r2SCAN meta-GGA gives YCu2BiO2Se2 (space group Cmm2) (at 15 GPa) a maximum first-shell Y–neighbour separation r_max of 2.235 angstrom and a volume strain ε_V of -11.97 %.